{"formula": "La10Au3As8O10", "sg": "I4/m", "xc": "DFT-r2SCAN", "states at the Fermi level per eV per atom of its element (La 5d)": 0.015, "states at the Fermi level per eV per atom of its element (La 4f)": 0.006, "states at the Fermi level per eV per atom of its element (Au 5d)": 0.075, "states at the Fermi level per eV per atom of its element (As 4s)": 0.017, "states at the Fermi level per eV per atom of its element (As 4p)": 0.12, "states at the Fermi level per eV per atom of its element (O 2p)": 0.002}
{"formula": "LiYb3Cd2", "sg": "P-3m1", "xc": "DFT-r2SCAN", "states at the Fermi level per eV per atom of its element (Yb 5d)": 0.90, "states at the Fermi level per eV per atom of its element (Yb 4f)": 0.87, "states at the Fermi level per eV per atom of its element (Cd 4d)": 0.011}
{"formula": "MgRuRhSi", "sg": "F-43m", "xc": "DFT-r2SCAN", "states at the Fermi level per eV per atom of its element (Ru 4d)": 0.50, "states at the Fermi level per eV per atom of its element (Rh 4d)": 0.21, "states at the Fermi level per eV per atom of its element (Si 3p)": 0.15}
{"formula": "Y2NiP", "sg": "Amm2", "xc": "DFT-r2SCAN", "states at the Fermi level per eV per atom of its element (Y 4d)": 0.82, "states at the Fermi level per eV per atom of its element (Ni 3d)": 0.40, "states at the Fermi level per eV per atom of its element (P 3p)": 0.097}
{"formula": "YZr2Ni", "sg": "P4mm", "xc": "DFT-r2SCAN", "states at the Fermi level per eV per atom of its element (Y 4d)": 0.79, "states at the Fermi level per eV per atom of its element (Zr 4d)": 0.62, "states at the Fermi level per eV per atom of its element (Ni 3d)": 0.34}
{"formula": "BaMg2", "sg": "P63/mmc", "xc": "DFT-r2SCAN", "states at the Fermi level per eV per atom of its element (Ba 5d)": 1.32}
{"formula": "MgTi2Ir2", "sg": "P4/mbm", "xc": "DFT-r2SCAN", "states at the Fermi level per eV per atom of its element (Ti 3d)": 0.94, "states at the Fermi level per eV per atom of its element (Ir 5d)": 0.26}
{"formula": "Y2TiRh4Ge3", "sg": "P-4m2", "xc": "DFT-r2SCAN", "states at the Fermi level per eV per atom of its element (Y 4d)": 0.57, "states at the Fermi level per eV per atom of its element (Ti 3d)": 1.12, "states at the Fermi level per eV per atom of its element (Rh 4d)": 0.32, "states at the Fermi level per eV per atom of its element (Ge 4s)": 0.038, "states at the Fermi level per eV per atom of its element (Ge 4p)": 0.32}
{"formula": "ScHfCu10", "sg": "Pmmm", "xc": "DFT-r2SCAN", "states at the Fermi level per eV per atom of its element (Sc 3d)": 1.24, "states at the Fermi level per eV per atom of its element (Hf 5d)": 1.86, "states at the Fermi level per eV per atom of its element (Cu 3d)": 0.18}
{"formula": "Pt4Ag", "sg": "Immm", "xc": "DFT-r2SCAN", "states at the Fermi level per eV per atom of its element (Pt 5d)": 1.37, "states at the Fermi level per eV per atom of its element (Ag 4d)": 0.17}
{"formula": "TiTaB", "sg": "Cmcm", "xc": "DFT-r2SCAN", "states at the Fermi level per eV per atom of its element (Ti 3d)": 0.80, "states at the Fermi level per eV per atom of its element (Ta 5d)": 0.52, "states at the Fermi level per eV per atom of its element (B 2p)": 0.070}
{"formula": "Y2Pd3GaAl4", "sg": "P-4m2", "xc": "DFT-r2SCAN", "states at the Fermi level per eV per atom of its element (Y 4d)": 0.97, "states at the Fermi level per eV per atom of its element (Pd 4d)": 0.23, "states at the Fermi level per eV per atom of its element (Ga 4s)": 0.022, "states at the Fermi level per eV per atom of its element (Ga 4p)": 0.24, "states at the Fermi level per eV per atom of its element (Al 3p)": 0.53}
{"formula": "Ba3In2Sn4", "sg": "C2/m", "xc": "DFT-r2SCAN", "states at the Fermi level per eV per atom of its element (Ba 5d)": 0.11, "states at the Fermi level per eV per atom of its element (In 5s)": 0.020, "states at the Fermi level per eV per atom of its element (In 5p)": 0.034, "states at the Fermi level per eV per atom of its element (Sn 5s)": 0.009, "states at the Fermi level per eV per atom of its element (Sn 5p)": 0.15}
{"formula": "CaSbSe2F", "sg": "P4/nmm", "xc": "r2SCAN+rVV10", "states at the Fermi level per eV per atom of its element (Ca 3d)": 0.001, "states at the Fermi level per eV per atom of its element (Sb 5s)": 0.004, "states at the Fermi level per eV per atom of its element (Sb 5p)": 0.024, "states at the Fermi level per eV per atom of its element (Se 4p)": 0.007, "states at the Fermi level per eV per atom of its element (F 2p)": 0.00}
{"formula": "Mg4Pd4Si3", "sg": "C2/c", "xc": "DFT-r2SCAN", "states at the Fermi level per eV per atom of its element (Pd 4d)": 0.13, "states at the Fermi level per eV per atom of its element (Si 3p)": 0.33}
{"formula": "CaAu11Ga", "sg": "C2/m", "xc": "DFT-r2SCAN", "states at the Fermi level per eV per atom of its element (Ca 3d)": 0.23, "states at the Fermi level per eV per atom of its element (Au 5d)": 0.077, "states at the Fermi level per eV per atom of its element (Ga 4s)": 0.090, "states at the Fermi level per eV per atom of its element (Ga 4p)": 0.41}
{"formula": "Cr5Te4Se4", "sg": "C2/m", "xc": "DFT-r2SCAN", "states at the Fermi level per eV per atom of its element (Cr 3d)": 0.25, "states at the Fermi level per eV per atom of its element (Te 5s)": 0.012, "states at the Fermi level per eV per atom of its element (Te 5p)": 0.48, "states at the Fermi level per eV per atom of its element (Se 4p)": 0.30}
{"formula": "Sc2H4S", "sg": "R-3m", "xc": "DFT-r2SCAN", "states at the Fermi level per eV per atom of its element (Sc 3d)": 0.022, "states at the Fermi level per eV per atom of its element (H 1s)": 0.00, "states at the Fermi level per eV per atom of its element (S 3p)": 0.001}
{"formula": "Y2ZrAg", "sg": "P4/mmm", "xc": "DFT-r2SCAN", "states at the Fermi level per eV per atom of its element (Y 4d)": 0.77, "states at the Fermi level per eV per atom of its element (Zr 4d)": 1.02, "states at the Fermi level per eV per atom of its element (Ag 4d)": 0.034}
{"formula": "Y4AuO7", "sg": "C2/m", "xc": "DFT-r2SCAN", "states at the Fermi level per eV per atom of its element (Y 4d)": 0.005, "states at the Fermi level per eV per atom of its element (Au 5d)": 0.21, "states at the Fermi level per eV per atom of its element (O 2p)": 0.030}
{"formula": "ZrPtAg", "sg": "I4mm", "xc": "DFT-r2SCAN", "states at the Fermi level per eV per atom of its element (Zr 4d)": 0.60, "states at the Fermi level per eV per atom of its element (Pt 5d)": 0.14, "states at the Fermi level per eV per atom of its element (Ag 4d)": 0.023}
{"formula": "YAgAu", "sg": "P4/nmm", "xc": "DFT-r2SCAN", "states at the Fermi level per eV per atom of its element (Y 4d)": 0.54, "states at the Fermi level per eV per atom of its element (Ag 4d)": 0.019, "states at the Fermi level per eV per atom of its element (Au 5d)": 0.032}
{"formula": "Ni5Cu", "sg": "P-6m2", "xc": "DFT-r2SCAN", "states at the Fermi level per eV per atom of its element (Ni 3d)": 1.17, "states at the Fermi level per eV per atom of its element (Cu 3d)": 0.11}
{"formula": "Ta4FeSi3", "sg": "I4/mcm", "xc": "DFT-r2SCAN", "states at the Fermi level per eV per atom of its element (Ta 5d)": 0.45, "states at the Fermi level per eV per atom of its element (Fe 3d)": 0.54, "states at the Fermi level per eV per atom of its element (Si 3p)": 0.085}